DFT results

| Formula | Space group | System | experiment | Theory | Sommerfeld coefficient γ [mJ/(mol K²)] |
|---|---|---|---|---|---|
| Ba1 Ir1 Rh1 Sn2 | I-4m2 | -1.2% biaxial strain parallel to (100) | - | PBEsol+DMFT | 5.000 |
| L12 TiPt3 | Pm-3m | - | - | PBEsol+DMFT | 2.952 |
| Mo2 Nb2 V3 | R-3m | - | - | PBEsol+DMFT | 27.153 |
| Co1 Nb1 Ru1 | P63/mmc | - | - | PBEsol+DMFT | 7.974 |
| NiAs-type VS | P63/mmc | - | - | PBEsol+DMFT | 6.750 |
| ZrV4IrGa2 | I4/mmm | - | - | PBEsol+DMFT | 25.856 |
| Cu1 Ta1 W2 | Fm-3m | - | - | PBEsol+DMFT | 7.088 |
| Fe4 Ge1 Hf5 | P4/mmm | - | - | PBEsol+DMFT | 14.33 |
| Pd3Pt2Ni3 | R3m | - | - | PBEsol+DMFT | 73.584 |
| Hg1 Ti1 | Pmma | - | - | PBEsol+DMFT | 9.438 |
| Cu1 Mo1 Pt1 | I4mm | - | - | PBEsol+DMFT | 3.921 |
| MgIr8 | - | (110) film, about 12 Å thick ({100} on the underlying cubic axes), with Co for the outermost Ir | - | PBEsol+DMFT | 109.53 |
| Mo4 Nb1 | I4/m | - | Nb0.2Mo0.8 (alloy, bcc, Im-3m): Sommerfeld coefficient = 1.49 mJ/(mol K²) | PBEsol+DMFT | 6.535 |
| Na2 Rh1 | Fm-3m | at a pressure of 2 GPa | - | PBEsol+DMFT | 31.80 |
| Co1 Ni1 Si2 Zr1 | I-4m2 | under uniaxial strain of -1% in the [001] direction | - | PBEsol+DMFT | 17.350 |
| B1 Fe1 Mn1 | P4/nbm | (2+2) SL | - | PBEsol+DMFT | 17.673 |
| Au1 Ni2 Pt3 | P4/mmm | - | - | PBEsol+DMFT | 40.020 |
| Hf2 Pd1 W1 | P4/mmm | - | - | PBEsol+DMFT | 6.600 |
| Mo1 Pt1 | Pmma | - | - | PBEsol+DMFT | 4.078 |
| Au1 Ni1 | P4/nmm | at a pressure of 6 GPa | - | PBEsol+DMFT | 16.902 |
| Pd2 Sn3 | P-3m1 | - | - | PBEsol+DMFT | 4.690 |
| La2Rh2Bi | P4/mbm | (100) surface, 3.8 Å film | - | PBEsol+DMFT | 5.935 |
| Fe1 Ir1 La1 Si2(100) surface | I-4m2 | slab thickness = 6.1 Å | - | PBEsol+DMFT | 64.55 |
| Ba2 Cu1 O3 | Immm | +1.5% biaxial strain parallel to (001) | - | PBEsol+DMFT | 1.932 |
| In2 Ti3(10-11) surface | R-3m | slab thickness = 11.7 Å | - | PBEsol+DMFT | 22.210 |
| Cu3 Fe1 Sc4 | Pmmm | - | - | PBEsol+DMFT | 14.960 |
| Al1 C2 Cr2 Ta1 | P63/mmc | - | - | PBEsol+DMFT | 26.922 |
| Al4 Fe1 Pd2 | R-3m | - | - | PBEsol+DMFT | 8.281 |
| Rh3 Te2 | R32 | - | - | PBEsol+DMFT | 8.770 |
| Ba1 Fe1 Mn1 P2 | I-4m2 | - | - | PBEsol+DMFT | 19.360 |
| Ni2 Si2 Zr1 | I4/mmm | under uniaxial strain of -0.75% in the [001] direction | - | PBEsol+DMFT | 6.280 |
| WCo | R-3m | (11-20) surface, 4.0 Å film | - | PBEsol+DMFT | 18.200 |